Sc2CrCo3 in R-3m / DFT (PBEsol) / bulk modulus 176 GPa
LaSeO3Cl in P21/m / DFT (PBEsol) / computed band gap E_g 4.6 eV